{"compound": "LiP", "space_group": "P21/c, #14", "method": "DFT (r2SCAN)", "vibrational entropy (50 K) [J/(mol K)]": 2.2, "vibrational entropy (100 K) [J/(mol K)]": 10.4, "vibrational entropy (200 K) [J/(mol K)]": 30.2, "vibrational entropy (298 K) [J/(mol K)]": 46.2, "vibrational entropy (600 K) [J/(mol K)]": 78.4, "vibrational entropy (1000 K) [J/(mol K)]": 103.2}
{"compound": "Nb3Te", "space_group": "Pm-3n, #223", "method": "DFT (r2SCAN)", "vibrational entropy (50 K) [J/(mol K)]": 8.4, "vibrational entropy (100 K) [J/(mol K)]": 38.0, "vibrational entropy (200 K) [J/(mol K)]": 91.2, "vibrational entropy (298 K) [J/(mol K)]": 127.6, "vibrational entropy (600 K) [J/(mol K)]": 195.2, "vibrational entropy (1000 K) [J/(mol K)]": 246.0}
{"compound": "VOCl", "space_group": "Pmmn, #59", "method": "r2SCAN+U+rVV10", "vibrational entropy (50 K) [J/(mol K)]": 4.8, "vibrational entropy (100 K) [J/(mol K)]": 16.8, "vibrational entropy (200 K) [J/(mol K)]": 43.5, "vibrational entropy (298 K) [J/(mol K)]": 65.7, "vibrational entropy (600 K) [J/(mol K)]": 112.2, "vibrational entropy (1000 K) [J/(mol K)]": 149.1, "experimental value": "standard entropy 75 J/(mol K) (298 K)"}
{"compound": "Ba3Sr4O7", "space_group": "Immm", "method": "DFT (r2SCAN)", "vibrational entropy (50 K) [J/(mol K)]": 43, "vibrational entropy (100 K) [J/(mol K)]": 146, "vibrational entropy (200 K) [J/(mol K)]": 321, "vibrational entropy (298 K) [J/(mol K)]": 444, "vibrational entropy (600 K) [J/(mol K)]": 678, "vibrational entropy (1000 K) [J/(mol K)]": 853}
{"compound": "ZnSm2BaO5", "space_group": "Pnma, #62", "method": "DFT (r2SCAN)", "vibrational entropy (50 K) [J/(mol K)]": 20.7, "vibrational entropy (100 K) [J/(mol K)]": 68.4, "vibrational entropy (200 K) [J/(mol K)]": 160.2, "vibrational entropy (298 K) [J/(mol K)]": 231.3, "vibrational entropy (600 K) [J/(mol K)]": 374.4, "vibrational entropy (1000 K) [J/(mol K)]": 486.0}
{"compound": "MoMg3N3", "space_group": "Cmcm, #63", "method": "DFT (r2SCAN)", "vibrational entropy (50 K) [J/(mol K)]": 4.2, "vibrational entropy (100 K) [J/(mol K)]": 21.7, "vibrational entropy (200 K) [J/(mol K)]": 74.2, "vibrational entropy (298 K) [J/(mol K)]": 121.8, "vibrational entropy (600 K) [J/(mol K)]": 226.8, "vibrational entropy (1000 K) [J/(mol K)]": 312.2}
{"compound": "Ba4Co6F19", "space_group": "C2", "method": "r2SCAN+U", "vibrational entropy (50 K) [J/(mol K)]": 67, "vibrational entropy (100 K) [J/(mol K)]": 229, "vibrational entropy (200 K) [J/(mol K)]": 554, "vibrational entropy (298 K) [J/(mol K)]": 798, "vibrational entropy (600 K) [J/(mol K)]": 1270, "vibrational entropy (1000 K) [J/(mol K)]": 1633}
{"compound": "PdSi4P4", "space_group": "P1, #1", "method": "DFT (r2SCAN)", "vibrational entropy (50 K) [J/(mol K)]": 10.8, "vibrational entropy (100 K) [J/(mol K)]": 45.9, "vibrational entropy (200 K) [J/(mol K)]": 126.0, "vibrational entropy (298 K) [J/(mol K)]": 194.4, "vibrational entropy (600 K) [J/(mol K)]": 335.7, "vibrational entropy (1000 K) [J/(mol K)]": 446.4}
{"compound": "CaSr5O6", "space_group": "C2/m, #12", "method": "DFT (r2SCAN)", "vibrational entropy (50 K) [J/(mol K)]": 19, "vibrational entropy (100 K) [J/(mol K)]": 83, "vibrational entropy (200 K) [J/(mol K)]": 215, "vibrational entropy (298 K) [J/(mol K)]": 316, "vibrational entropy (600 K) [J/(mol K)]": 511, "vibrational entropy (1000 K) [J/(mol K)]": 661}
{"compound": "SnIn2Te", "space_group": "I-42d, #122", "method": "r2SCAN+rVV10", "vibrational entropy (50 K) [J/(mol K)]": 40.4, "vibrational entropy (100 K) [J/(mol K)]": 86.4, "vibrational entropy (200 K) [J/(mol K)]": 147.2, "vibrational entropy (298 K) [J/(mol K)]": 185.6, "vibrational entropy (600 K) [J/(mol K)]": 254.4, "vibrational entropy (1000 K) [J/(mol K)]": 304.8}
{"compound": "InBi3S6", "space_group": "Cmc21, #36", "method": "r2SCAN+rVV10", "vibrational entropy (50 K) [J/(mol K)]": 70, "vibrational entropy (100 K) [J/(mol K)]": 158, "vibrational entropy (200 K) [J/(mol K)]": 293, "vibrational entropy (298 K) [J/(mol K)]": 384, "vibrational entropy (600 K) [J/(mol K)]": 553, "vibrational entropy (1000 K) [J/(mol K)]": 679}
{"compound": "Ba4GeP4", "space_group": "P-43n, #218", "method": "r2SCAN+rVV10", "vibrational entropy (50 K) [J/(mol K)]": 52.2, "vibrational entropy (100 K) [J/(mol K)]": 136.8, "vibrational entropy (200 K) [J/(mol K)]": 261.9, "vibrational entropy (298 K) [J/(mol K)]": 344.7, "vibrational entropy (600 K) [J/(mol K)]": 496.8, "vibrational entropy (1000 K) [J/(mol K)]": 611.1}